First-principles data

| Formula | Space group | Method | Result |
|---|---|---|---|
| orthorhombic Rh₂B | Fdd2 | r2SCAN meta-GGA | ħω_p (intraband, unscreened) 3.18 eV; lowest principal unscreened plasma frequency 2.86 eV; energy of the lowest plasmon mode 23.83 eV; plasmonic quality factor −ε_1/ε_2 at 633 nm 0.32; total solar absorptance of an opaque surface 37 %; daylight transmission at 10 nm thickness 23 % |
| orthorhombic TiBiSb | Fmmm | r2SCAN meta-GGA | ħω_p (intraband, unscreened) 1.91 eV; lowest principal unscreened plasma frequency 1.73 eV; energy of the lowest plasmon mode 16.96 eV; total solar absorptance of an opaque surface 42 %; daylight transmission at 10 nm thickness 14 %; bandwidth of hyperbolic dispersion 0.00 eV |